Computed values

NiBi₂ (C2/m), at 1 GPa; DFT-r2SCAN; longest Bi bond length in the first coordination shell: 2.900 Å; dilatation ΔV/V: -2.172 %